La2In3 in P4/mbm
functional: r2SCAN
optical absorption per unit volume of a small spherical particle in water between 400 and 700 nm: 16 μm²/μm³
optical absorption per unit volume of a small spherical particle in water between 700 and 1350 nm: 4.7 μm²/μm³